Compound, Space group, System, Theory, Lowest Γ-point phonon frequency excluding acoustic modes (imaginary reported as negative) [1/cm]
Hf5AlC2, P-6m2, -, PET-OMAD-S (machine-learned potential), 41.90
BaSrCd4In2Ga2, Amm2, -, DFT (PBEsol), 40.15
Fr2GeCl4, I4/mmm, -, DFT (r2SCAN), -140.7
HgZn3STe3, P3m1, +2.4% biaxial strain in the (10-10) plane, Stillinger-Weber (force field), 35.97
Sc2AuAl, P4/mmm, -, hybrid DFT (HSE06), 100.3
Cs2RbAsF6, Fm-3m, +1.6% uniaxial strain along [110], WC, -63.91
Y4Au3Li, P4/mmm, "+2.4% biaxial strain in the (001) plane, other dimensions held", DFT (PBEsol), 31.93
Zr4PdZn, Cmmm, -, SevenNet-l3i5 (machine-learned potential), 62.48